Computed values

PBEsol+SOC run on ullmannite-type NiSbSe finished: phonon energy below which half of the resistivity at 77 K lies = 13 meV
PBEsol+SOC run on MgPdBi (space group F-43m) finished: phonon energy below which half of the resistivity at 77 K lies = 9.7 meV
r2SCAN meta-GGA run on CrB-type AlHf finished: phonon energy below which half of the resistivity at 77 K lies = 12 meV
r2SCAN meta-GGA run on filled beta-Mn-type Mo₃NPd₂ finished: phonon energy below which half of the resistivity at 77 K lies = 19 meV